Simulation summary

InTe (indium telluride) (space group I4/mcm) was studied in MACE-MPA-0 (machine-learned potential), where its conventional cell volume equals 541.7 Å³ and its number of formula units Z equals 8. Within EAM (force field), intermetallic Ni$_2$Cu$_5$ (space group C2/m) is found to have a conventional cell volume (Z = 2) of 163.5 Å³.